crystal  space group  theory  result
orthorhombic iron cobalt boride Fe3CoB4  Pmm2  DFT (r2SCAN)  volume of the conventional unit cell (Z = 1) 63.44 Å³; volume per atom 7.930 Å³
tetragonal sodium calcium gadolinium sulfide NaCa2GdS4  I4/mmm  DFT (r2SCAN)  volume of the conventional unit cell (16 atoms) 366.1 Å³; volume per atom 22.88 Å³
trigonal Zn3SeTe2  P3m1  AM05  volume of the conventional unit cell 158.0 Å³; number of atoms in the cell 6
KS3I  R3m  MACE-MPA-0 (machine-learned potential)  volume of the conventional unit cell (hexagonal axes, Z = 3) 557.1 Å³
MgSbTe2Br  C2/m  DFT (PBEsol)  volume of the conventional unit cell (20 atoms) 611.1 Å³; volume per atom 30.56 Å³
Li3SrGa8  P6/mmm  DFT (r2SCAN)  volume of the conventional unit cell 224.4 Å³; number of atoms in the cell 12
monoclinic sodium lithium copper arsenide Na10LiCuAs4  P2/m  DFT (PBEsol)  volume of the conventional unit cell 366.4 Å³; number of atoms in the cell 16; volume per atom 22.90 Å³
monoclinic CoPtGeSi  P21  DFT (PBEsol)  volume of the conventional unit cell (Z = 2) 109.3 Å³
CaMgF4  Cmc21  DFT (r2SCAN)  volume of the conventional unit cell 295.9 Å³; number of formula units Z 4; volume per atom 12.33 Å³
cubic boron arsenide  -  DFT-LDA  volume of the conventional unit cell (8 atoms) 105.8 Å³
orthorhombic zirconium titanium silicide ZrTiSi4  Amm2  DFT (PBEsol)  volume of the conventional unit cell 181.9 Å³; number of formula units Z 2; volume per atom 15.16 Å³
rhombohedral Ca4P2I  R-3m  r²SCAN+rVV10  volume of the conventional unit cell (hexagonal axes, Z = 3) 668.9 Å³